Computed values

## orthorhombic CsHf₂Se₆ [Immm]
r2SCAN+rVV10 results
volume of the conventional unit cell: 467.3 Å³
number of formula units Z: 2
volume per atom: 25.96 Å³